Computed values

KBaAs (space group P63/mmc) by optB86b-vdW → total magnetic moment per formula unit 0.00 μB
BaYFe2O5 (space group P4/mmm) by PBEsol+SOC (remark: other calculations of this phase find no net moment) → total magnetic moment per formula unit 6.91 μB